When a Pt$_2$Si(100)/CrN(100) Schottky contact is calculated with r²SCAN+rVV10 with HSE06 band edges (remark: this method failed a lab check: a barrier's change between two metals on one substrate), the electron barrier is 0.69 eV and the hole barrier is 0.92 eV.

In experiments on YVO4 (I41/amd), the refractive index is 1.97 (at 800 nm) and the size of the birefringence is 0.2225 (single crystal, at 633 nm, 298 K). When YVO4 (I41/amd) is calculated with HSE06 hybrid DFT, the electronic permittivity is 3.77, the refractive index is 1.94, the birefringence is 0.177, the reflectance below the gap is 0.102 and the electronic polarisability is 9.14 Å³ per formula unit.

When tetragonal Ba$_4$SrZn$_5$ (P4/mmm, no. 123) is calculated with r2SCAN meta-GGA, the nearest neighbours (Sr–Zn) is 3.39 Å and the nearest neighbours (Ba–Zn) is 3.51 Å.

Measurements on ZnGa2Se4 (I-4) find a = 5.496, c = 10.99 Å (defect chalcopyrite, 298 K, structure uncertain). We ran vdW-DF3-opt2 on defect chalcopyrite zinc selenogallate and found that its lattice constant a is 5.543 Å and its lattice constant c is 10.945 Å.